Computed values

CoAl(110) coating on Ti-ended Ti2AlC(0001) by r2SCAN+rVV10 → work of separation 4.74 J/m², work of adhesion (at most twice the metal's surface energy) 4.74 J/m², contact angle 39.4 degrees, spacing 2.28 Å
trilead tetraoxide (Pb3O4) (space group Pbam), +1% axial strain along [100] at fixed cross-section by HSE06 → calculated band gap 2.08 eV [measured: Pb3O4 (P42/mbc): band gap = 2.1 eV (n-type)]
Mg3Pt3In (space group R-3m) by r2SCAN → quadrupole coupling size (In) 262 MHz, highest NQR line (In) 43.7 MHz
In2Ga3N5 (space group I-4m2) by PET-MAD-S 1.6+D3(BJ) (machine-learned potential) → elastic constant C44 116.6 GPa, Poisson's ratio (Hill average) 0.291, Vickers hardness (empirical estimate) 12.46 GPa, longitudinal speed of sound in a polycrystal 6.524 km/s, transverse speed of sound in a polycrystal 3.540 km/s, elastic Debye temperature 502.3 K
Pd2Te2IBr3 (space group Pm) by r2SCAN → calculated band gap 0.21 eV
Li3Ni5OF11 (space group P1) by r2SCAN+U → electron density of states mass 11 m_e, effective density of conduction states at 300 K 9.2e+20 per cm³, distance to the next conduction band of its spin 0.02 eV, distance to the conduction bottom of the other spin 0.19 eV, hole mass 7.1 m_e, hole density of states mass 5.2 m_e
Zr2SnS5Se (space group P3m1), under 3 GPa pressure by r2SCAN+D3(BJ) → volume 21.6 Å³/atom
Sc4Nb2Si3C3 (space group C2/c) by r2SCAN → resistivity times mean free path along worst axis 57.3 ×10⁻¹⁶ Ω m²
Ta3V2W (space group Cmmm) by r2SCAN → nearest neighbours (Ta–W) 2.75 Å, nearest neighbours (Ta–V) 2.76 Å
Rb3MoF6 (space group P2_1/c) by r2SCAN+U → electrons per atom (filled shells, Rb 4p) 6.0, band centre from the valence band top (filled shells, Rb 4p) -9.89 eV, electrons per atom (filled shells, Mo 4d) 3.9, band centre from the valence band top (filled shells, Mo 4d) -2.36 eV, electrons per atom (filled shells, F 2p) 5.7, band centre from the valence band top (filled shells, F 2p) -4.00 eV
ZnGaSnSb3(010) (space group Imm2), slab thickness = 8.9 Å by PBEsol → surface electron affinity 4.38 eV
ZnMnInS4 (space group Imma) by r2SCAN → states at the Fermi level per eV per atom of its element (Zn 3d) 0.006, states at the Fermi level per eV per atom of its element (Mn 3d) 0.33, states at the Fermi level per eV per atom of its element (In 5s) 0.001, states at the Fermi level per eV per atom of its element (In 5p) 0.013, states at the Fermi level per eV per atom of its element (S 3p) 0.18
Ni2Pd6Pt (space group C2/m) by r2SCAN + SOC → orbital moments (spins along b, Ni) 0.074 μB, orbital moments (spins along b, Pt) 0.130 μB
Pb3Sn2Se4Te (space group R3m) by r2SCAN+rVV10 → volume 29.1 Å³/atom
MgMnTeO6 (space group P-31c) by r2SCAN+U → quadrupole coupling size (Mn) 4.70 MHz, highest NQR line (Mn) 1.41 MHz, field gradient Vzz (Te) 4.28 ×10²¹ V/m², field gradient's asymmetry (Te) 0.02, field gradient Vzz (O) -10.8 ×10²¹ V/m², field gradient's asymmetry (O) 0.66
KInSiSe2S (space group C2/m) by r2SCAN+rVV10 → field gradient Vzz (K) 1.15 ×10²¹ V/m², field gradient's asymmetry (K) 0.04, quadrupole coupling size (K) 1.67 MHz, highest NQR line (K) 0.835 MHz, field gradient Vzz (In) -7.25 ×10²¹ V/m², field gradient's asymmetry (In) 0.11
TaMn (space group Pm-3m), double counting: fixed, bands: r2scan, kelvin: 600 by r2SCAN+DMFT at 600 K with a fixed double counting → magnetic ions' share of the states at the poorer edge of the gap by DMFT, taken as 0 if there is no gap or a wide band sets it 0.00 %
RbCl2 (space group I4/mmm) by DD-RSH-CAM → calculated widest gap near the Fermi level 5.166 eV, calculated gap between filled and empty levels 5.166 eV
Ba3SiBr2 (space group C2/m) by r2SCAN+rVV10 → electron effective mass 0.40 m_e
BaLa8Co4 (space group I4/m) by r2SCAN → permittivity at 633 nm (ε1) -4.9, permittivity at 633 nm (ε2) 20
C12H12Cl3FN4O3S (space group P1) by r2SCAN+rVV10 shifted to the HSE06 gap → refractive index at long wavelengths 1.75, electronic permittivity 3.05, refractive index at 589 nm 1.79, birefringence at long wavelengths 0.217, birefringence at 589 nm 0.247, Abbe number 23
Ga2BAs2Sb (space group Imm2) by r2SCAN → lowest optical phonon at the zone centre (negative if imaginary) 84.50 cm⁻¹, mean lattice thermal conductivity at 300 K 35.67 W/(m K), mean lattice thermal conductivity at 300 K with a single isotope of each element 36.84 W/(m K)
Sr4GaSi3 (space group Pmm2) by r2SCAN → highest phonon energy 40 meV
K4CdP2 (space group R-3m), T/K = 300 by r2SCAN+rVV10 → lattice thermal conductivity 1.5 W/(m K), isotopically pure lattice thermal conductivity 1.5 W/(m K), lattice thermal conductivity in 100 nm grains 1.1 W/(m K), lattice thermal diffusivity 1.3 mm²/s, isochoric heat capacity 1.13 MJ/(m³ K), heat capacity weighted anharmonic linewidth percent of frequency 3.9
CsKGa2Cl8 (space group R-3) by r2SCAN+rVV10 → mean Bader basin volume (Cs) 37.5 Å³, mean Bader basin volume (K) 22.1 Å³, mean Bader basin volume (Ga) 10.9 Å³, mean Bader basin volume (Cl) 34.6 Å³
Rb2PtSb2 (space group Cmcm) by HSE06 → calculated band gap 1.20 eV
Y3MgRu (space group Fmmm) by r2SCAN → electrons per atom (filled shells, Y 4d) 2.1, band centre from the Fermi level (filled shells, Y 4d) -1.53 eV, electrons per atom (filled shells, Ru 4d) 7.5, band centre from the Fermi level (filled shells, Ru 4d) -2.00 eV
BaPd6In12 (space group R-3m) by r2SCAN → reflectance (450 nm) 66 %, reflectance (550 nm) 70 %, reflectance (633 nm) 68 %, reflectance (650 nm) 68 %
CsIO3 (space group Pmn21) by r2SCAN → elastic constant (C11) 46.4 GPa, elastic constant (C12) 17.3 GPa, elastic constant (C13) 9.6 GPa, elastic constant (C22) 38.7 GPa, elastic constant (C23) 13.7 GPa, elastic constant (C33) 41.4 GPa
Y2ScPt3Si4 (space group P-4m2) by r2SCAN → interband ε2 (3 eV) 13, interband ε2 (5 eV) 8.5
ZnTe (space group R-3m) by r2SCAN+rVV10 shifted to the HSE06 gap → refractive index at 589 nm (across c) 3.13, refractive index at 589 nm (along c) 2.95 [measured: ZnTe (F-43m): refractive index = 2.79 (at 1000 nm, 298 K); ZnTe (cubic, point group -43m, F-43m): refractive index = 3.06 (single crystal, at 589 nm)]
γ-titanium monohydride (space group P4_2/mmc) by r2SCAN → highest mode slope 11.5 cm-1/GPa, highest mode Gruneisen parameter 1.08, least Gruneisen parameter of modes from 50 cm-1 0.94, bulk modulus 136 GPa